* Ba$_2$SrAlGe$_2$ (Ibam): DFT (r2SCAN) site-resolved magnetic moment (Ba) 0.08 μB, site-resolved magnetic moment (Sr) 0.06 μB
* AgTaTeO$_6$ (P$\bar{3}$1c), mobile holes (h⁺): r²SCAN + SOC (remark: The undoped crystal's own electrons and holes change the coefficient by 10 μV/K or more up to 10¹⁹ per cm³ at 900 K, and the second set's often at heavier doping and lower temperature too. Those values, of which some even have their sign reversed, hang on the gap, and on giving electrons and holes the same relaxation time. r2SCAN usually makes a gap too narrow. HSE06 gives these bands a gap of 2.26 eV) thermopower S with 1e+18 carriers/cm³ at 600 K 781 μV K⁻¹, thermopower S with 1e+19 carriers/cm³ at 600 K 584 μV K⁻¹, thermopower S with 1e+20 carriers/cm³ at 600 K 386 μV K⁻¹, thermopower S with 1e+21 carriers/cm³ at 600 K 194 μV K⁻¹
* Li$_2$Al$_2$CrO$_5$ (C2/m): r²SCAN+U magnetization M 0.40 Bohr magnetons per atom
* LuRhAl (Pnma): DFT (r2SCAN) rms Fermi velocity 0.45 ×10⁶ m/s, ħω_ln 12 meV, coupling-weighted RMS phonon energy 17 meV, electron-phonon coupling constant λ times mean square phonon energy 130 meV², median phonon energy weighted by α²F(ω)/ω 12 meV, energy of the highest-frequency phonon mode 38 meV
* Sn3GeO8 (P-4m2), +1% biaxial strain in the (110) plane: DFT (PBEsol) volume per atom 13.1 Å^3/atom
* (110) half-Heusler TbNiSb surface, TbNiSb termination above TbNiSb: DFT (r2SCAN) outward relaxation of surface Tb atoms relative to the slab center -0.03 angstrom, outward relaxation of surface Ni atoms relative to the slab center -0.23 angstrom, outward relaxation of surface Sb atoms relative to the slab center 0.08 angstrom
* ZnV2O4 (Cm): r²SCAN+U DOS effective mass m$_d$* of the conduction band 18 mₑ, conduction band effective density of states N$_c$ at 300 K 2e+21 cm^-3, energy difference from the first conduction band to the next with the same spin 0.00 eV, hole effective mass 7.3 mₑ, DOS effective mass m*$_{DOS}$ (holes) 6.1 mₑ, valence-band effective DOS at 300 K 3.8e+20 cm^-3
* NaSmSe$_2$ (R$\bar{3}$m), mobile holes (h⁺): hybrid DFT (HSE06) thermopower S with 1e+18 carriers/cm³ at 300 K 600 μV K⁻¹, thermopower S with 1e+19 carriers/cm³ at 300 K 404 μV K⁻¹, thermopower S with 1e+20 carriers/cm³ at 300 K 221 μV K⁻¹, thermopower S with 1e+21 carriers/cm³ at 300 K 71 μV K⁻¹
* (110) antimonic oxide surface (C2/c), O termination above SbO, from the bulk band edges: hybrid DFT (HSE06) E$_{vac}$ − E$_{CBM}$ 5.82 eV
* Sc$_4$BiSe$_2$ (Cmcm): DFT (r2SCAN) ε$_2$ at 3 eV excluding the intraband (Drude) term 9.6, ε$_2$ at 5 eV excluding the intraband (Drude) term 7.2
* Sr2RuTaO6 (C2/m): DFT (r2SCAN) mean Bader charge on strontium atoms 1.64 e, mean Bader charge on ruthenium atoms 1.60 e, mean Bader charge on tantalum atoms 2.91 e, mean Bader charge on oxygen atoms -1.30 e
* amorphous Hf$_{0.64}$Al$_{0.29}$Zr$_{0.07}$O$_{1.86}$: DFT (r2SCAN) (remark: a learned potential made the glass) total dielectric constant (electronic + ionic) 17.667
* CsCuScTe$_3$ (Cmcm): optB86b-vdW D$_{calc}$ 5.45 g cm⁻³, signed distance to the hull of all other phases (positive above) 5 meV per atom, DOS at E$_F$ 0.40 per eV per atom
* Bi$_4$Se$_2$S (R$\bar{3}$m): hybrid DFT (HSE06) calculated E$_g$ (with SOC) 0.00 eV
* Mg$_8$Rh$_4$B (Fd$\bar{3}$m): DFT (r2SCAN) superconducting transition temperature for μ* = 0.10 0.62 K, superconducting transition temperature for μ* = 0.16 0.00 K
* Y2AsPO6 (R3m): MACE-MPA-0+D3(BJ) (machine-learned potential) lowest optical phonon frequency at Γ (imaginary shown as negative) 49.05 cm⁻¹
* La$_4$MgZn$_3$ (Pmmm): DFT (r2SCAN) magnetization M 0.00 Bohr magnetons per atom
* tungsten(IV) sulfide (Pa$\bar{3}$): r²SCAN+rVV10 bulk modulus 161 GPa; vs experiment: WS2 (P63/mmc): bulk modulus 61 GPa
* (130) LaSi$_2$P$_6$ surface (Cmc2$_1$), P termination above P and 3 P: DFT (r2SCAN) WF 4.71 eV
* intermetallic GdNpRu2 (P4/mmm, #123): DFT (r2SCAN) Bader volume averaged over Gd sites 17.2 Å³, Bader volume averaged over Np sites 18.5 Å³, Bader volume averaged over Ru sites 21.6 Å³
* AgCoIO$_6$ (C2): DFT (r2SCAN) principal EFG component V$_{zz}$ at the Ag site -9.92 ×10²¹ V/m², quadrupole asymmetry parameter for silver 0.10, principal EFG component V$_{zz}$ at the Co site -2.49 ×10²¹ V/m², quadrupole asymmetry parameter for cobalt 0.47, absolute value of eQV_zz/h at the cobalt nucleus 25.2 MHz, highest-frequency Co NQR line 5.29 MHz
* NbNiRuIr (Pmmm): DFT (r2SCAN) NN Nb–Ru separation 2.66 angstrom, NN Ni–Ir separation 2.66 angstrom
* InHf$_2$Te$_4$ (P2/m): r²SCAN+rVV10 stiffness matrix element C$_{44}$ 20.4 GPa, stiffness matrix element C$_{55}$ 21.2 GPa, stiffness matrix element C$_{66}$ 31.3 GPa, stiffness matrix element C$_{15}$ -10.4 GPa, stiffness matrix element C$_{25}$ 9.3 GPa, stiffness matrix element C$_{35}$ -1.6 GPa
* Sr$_2$MgZn$_2$ (P4/mbm): DFT (r2SCAN) volume per atom 29.7 Å^3/atom
* In6Al2P5Sb3 (Pm): PBEsol0 calculated largest eigenvalue gap in the neighborhood of the Fermi level 0.922 eV, calculated electronic gap between occupied and empty levels 0.922 eV
* TiNbCN (Pmma): PET-OMat-S (machine-learned potential) (remark: without LO-TO splitting) ω$_{max}$(Γ) 750 cm⁻¹
* magnesium selenide (R3m), -0.8% uniaxial strain along [1-100]: DFT (PBEsol) calculated band-gap energy 2.55 eV; vs experiment: unstrained MgSe (zinc blende, F-43m): band gap 4.05 eV (300 K)
* Th2Re2Si2C (C2/m): DFT (r2SCAN) NN Re–C separation 1.94 angstrom, NN Re–Si separation 2.44 angstrom, NN Th–C separation 2.74 angstrom
* α-quartz silicon(IV) oxide, carbon-for-silicon substitution complexed with a magnesium-for-silicon substitution: DFT (r2SCAN) (remark: C_Si–Mg_Si can rearrange into a lower defect; the host may rearrange around Mg_Si(0)) association energy ((C$_\text{Si}$-Mg$_\text{Si}$)$^{×}$ formed from C$_\text{Si}^{×}$ + Mg$_\text{Si}^{×}$, energy released on pairing) 1.37 eV
* Sr$_2$CaCu (P4mm): SevenNet-0 (machine-learned potential) lowest optical phonon frequency at Γ (imaginary shown as negative) 45.12 cm⁻¹
* TaTiPd$_2$Cu$_2$Al$_2$ (P$\bar{4}$m2): hybrid DFT (HSE06) (remark: doubtful: it includes the strain energy of another functional's geometry) E$_{form}$ -0.51 eV atom⁻¹
* Na$_2$HPO$_3$·5H$_2$O (Pmn2$_1$): r²SCAN+rVV10 and r²SCAN max. thickness-shear k² 3.1 %, maximum e$_{31}$,f 0.07 C/m², maximum piezoelectric energy-harvesting figure of merit (FOM) 0.13 GPa